L10 NiPt; r2SCAN; unit cell volume (Z = 1): 26.44 Å³
Hf3Ni7 (P-1, #2); r2SCAN; unit cell volume: 266.0 Å³; number of atoms in the cell: 20
CoNbO4 (C2/m, #12); PET-MAD-S 1.6 (machine-learned potential); volume of the conventional unit cell (24 atoms): 281.7 Å³
LuI3 (P63/m); r2SCAN+D3(BJ); unit cell volume (8 atoms): 343.6 Å³
WMo2S4Te2 (Cm, #8); r2SCAN+D3(BJ); volume of the unit cell: 368.5 Å³; number of formula units Z: 2; volume per atom: 20.47 Å³
ZrWTi2C4 (R-3m, #166); PBEsol; volume of the unit cell (hexagonal axes, Z = 3): 255.8 Å³
Sr2CuZn (R3m, #160); r2SCAN+D3(BJ); conventional cell volume (hexagonal axes): 383.1 Å³; number of atoms in the cell: 12
Ta3Re2Ni2C3 (I4/mmm, #139); r2SCAN; cell volume (Z = 2): 236.2 Å³
Au5FBr4 (I4/mmm, #139); SevenNet-0 (machine-learned potential) (remark: doubtful: it relaxed to a cell whose proportions differ from the given one's by over 8%); cell volume V (20 atoms): 511.9 Å³; volume per atom: 25.59 Å³
B2 MgAg; r2SCAN; cell volume: 35.92 Å³; number of formula units Z: 1; volume per atom: 17.96 Å³
HgCd5S2Te4 (P3m1, #156); PBEsol; cell volume: 371.3 Å³; number of atoms in the cell: 12
WCoCuAl (P4mm, #99); SOGGA; volume of the unit cell (4 atoms): 49.92 Å³; volume per atom: 12.48 Å³
LaScS3 (Pnma); HSE06; unit cell volume (Z = 4): 454.6 Å³
CsAg2RhF6 (R-3, #148); PBEsol; unit cell volume (hexagonal axes): 522.3 Å³; number of atoms in the cell: 30
InIBr2 (Cm, #8); rVV10; unit cell volume: 557.5 Å³; number of formula units Z: 4; volume per atom: 34.85 Å³
Bi2Sn3As6 (R3m, #160); SevenNet-l3i5 (machine-learned potential); cell volume (hexagonal axes, 33 atoms): 849.7 Å³; volume per atom: 25.75 Å³
Ta4VC4 (I4/m, #87); r2SCAN; volume of the conventional unit cell (Z = 2): 212.1 Å³
Co3Ge2 (P4/mmm, #123); SevenNet-0 (machine-learned potential); unit cell volume: 120.2 Å³; number of atoms in the cell: 10; volume per atom: 12.02 Å³
SmLaSb2Te2 (P4mm, #99); MACE-MPA-0 (machine-learned potential); cell volume: 183.8 Å³; number of formula units Z: 1
elemental gallium (Cmce, #64); PET-OMAD-S (machine-learned potential); cell volume: 152.7 Å³; number of atoms in the cell: 8
Si2GeSn (P3m1); PET-OMat-S (machine-learned potential); volume of the unit cell: 195.5 Å³; number of formula units Z: 2; volume per atom: 24.44 Å³
KAgPdCl6 (R3, #146); r2SCAN+rVV10; cell volume (hexagonal axes, Z = 3): 676.6 Å³
SnSi3 (P-4m2, #115); PBEsol; cell volume V: 92.91 Å³; number of formula units Z: 1
PdSe (P63/mmc); PBEsol; unit-cell volume: 71.59 Å³; number of atoms in the cell: 4